Compound	Space group	Theory	Result
tetragonal Hf4GaP	P4/mcc	r2SCAN+rVV10	volume of the unit cell (12 atoms) 220.3 Å³; volume per atom 18.36 Å³
tetragonal Mg4RhPt	P4/mmm	r2SCAN	volume of the unit cell (Z = 1) 103.0 Å³
tetragonal Ga4NPAs2	I-42m	PET-MAD-S 1.6 (machine-learned potential)	volume of the unit cell 300.6 Å³; number of formula units Z 2; volume per atom 18.79 Å³
monoclinic BaSr3Ag4Bi4	C2/m	r2SCAN+rVV10	volume of the unit cell 729.6 Å³; number of formula units Z 2; volume per atom 30.40 Å³
rhombohedral Ca4N2F	R-3m	r2SCAN	volume of the unit cell (hexagonal axes) 396.5 Å³; number of atoms in the cell 21
LiKSO4	I-4	PBEsol+D3	volume of the unit cell 218.0 Å³; number of formula units Z 2; volume per atom 15.57 Å³
RbNaH2	Amm2	SevenNet-l3i5 (machine-learned potential)	volume of the unit cell 521.9 Å³; number of formula units Z 6
monoclinic CsBiGeS4	P21	r2SCAN+rVV10	volume of the unit cell 396.2 Å³; number of formula units Z 2; volume per atom 28.30 Å³